CsK₂Pb₂Br₇ [Imm2] was studied in r²SCAN+rVV10, where its electric field gradient (EFG) V_zz at cesium nuclei equals 0.79 ×10²¹ V/m², its Cs-site field-gradient asymmetry parameter equals 0.97, its size of the Cs NMR quadrupolar coupling C_Q equals 0.065 MHz, its max. NQR freq. (Cs) equals 0.013 MHz, its electric field gradient (EFG) V_zz at potassium nuclei equals 1.27 ×10²¹ V/m² and its K-site field-gradient asymmetry parameter equals 0.15. Within DFT-r2SCAN, RhPtAu₂ [P4mm] is found to have an electric field gradient (EFG) V_zz at rhodium nuclei of -4.25 ×10²¹ V/m² and a Rh-site field-gradient asymmetry parameter of 0.00.